First-principles data

Task: estimate the PW91 result for Fe4PtNi3 (space group I4/mmm) (remark: another spin order may be lower).
Answer: net moment m per formula unit 12.76 μ_B

Q: What does GGA-PBEsol give for tetragonal CrNi6Pb (space group P4/mmm) (remark: another spin order may be lower)?
A: The net moment m per formula unit is 1.80 μ_B.

Task: estimate the r2SCAN meta-GGA result for orthorhombic HfNiH3 (space group Cmcm).
Answer: net moment m per formula unit 0.00 μ_B

Task: estimate the r2SCAN+rVV10 result for monoclinic TaSe3 (space group P21/m).
Answer: net moment m per formula unit 0.00 μ_B

Task: estimate the MS1 result for rhombohedral Y3TiO6 (space group R3) (remark: another spin order may be lower).
Answer: net moment m per formula unit 1.0 μ_B

Task: estimate the WC result for trigonal Fe9AlGa2 (space group P-3m1) (remark: another spin order may be lower).
Answer: net moment m per formula unit 20.67 μ_B

Task: estimate the r2SCAN meta-GGA result for Mo7B3 (space group P63mc).
Answer: net moment m per formula unit 0.00 μ_B

Task: estimate the HSE06+D3 result for trigonal Ga(NH3)H3 (space group P-3).
Answer: net moment m per formula unit 0.00 μ_B

Q: What does HSE06 hybrid DFT give for monoclinic AgMgGaTe3 (space group Cm)?
A: The net moment m per formula unit is 0.00 μ_B.

Q: What does SOGGA give for orthorhombic IrRh2Co2Cu3 (space group Fmmm) (remark: another spin order may be lower)?
A: The net moment m per formula unit is 4.87 μ_B.

Q: What does r2SCAN meta-GGA give for tetragonal NiPt (space group P4/nmm)?
A: The net moment m per formula unit is 1.0 μ_B.

Task: estimate the r2SCAN meta-GGA result for MnFe4N5 (space group I-4).
Answer: net moment m per formula unit 0.00 μ_B

Task: estimate the r2SCAN+rVV10 result for monoclinic Co2Pt2NiAl (space group C2/m) (remark: another spin order may be lower).
Answer: net moment m per formula unit 4.68 μ_B

Q: What does GGA-PBE give for cubic Na3MnIn2 (space group Fd-3m) (remark: another spin order may be lower)?
A: The net moment m per formula unit is 3.70 μ_B.

Task: estimate the r2SCAN meta-GGA result for cubic VAl12 (space group Im-3).
Answer: net moment m per formula unit 1.58 μ_B

Task: estimate the HISS result for monoclinic FeCo3Au3 (space group Cm) (remark: another spin order may be lower).
Answer: net moment m per formula unit 9.40 μ_B

Q: What does r2SCAN+rVV10 give for Na2Si3O7 (space group Cmc21)?
A: The net moment m per formula unit is 0.00 μ_B.

Q: What does r2SCAN meta-GGA give for CsCl-type UAs?
A: The net moment m per formula unit is 2.97 μ_B.

Q: What does r2SCAN+rVV10 give for hexagonal Li3Sr4CuAs4 (space group P63/mmc)?
A: The net moment m per formula unit is 0.00 μ_B.

Q: What does HSE06 hybrid DFT give for InAl4N5 (space group P21)?
A: The net moment m per formula unit is 0.00 μ_B.

Task: estimate the PBE0 result for cubic Cs3TaO4 (space group P-43m).
Answer: net moment m per formula unit 0.00 μ_B

Q: What does r2SCAN+rVV10 give for rhombohedral NaNpPo2 (space group R-3m)?
A: The net moment m per formula unit is 4.0 μ_B.

Task: estimate the r2SCAN meta-GGA result for rhombohedral KTaMoO6 (space group R3).
Answer: net moment m per formula unit 0.00 μ_B

Q: What does PBE0 give for Ni3P (space group I-4)?
A: The net moment m per formula unit is 0.00 μ_B.